First-principles data

r2SCAN meta-GGA run on Mg2ZnHg9S6Te6 in Cm finished: cell volume = 1424 Å³, number of atoms in the cell = 48, volume per atom = 29.66 Å³
r2SCAN meta-GGA run on SrCO3 in #12 finished: volume of the conventional unit cell (Z = 4) = 269.3 Å³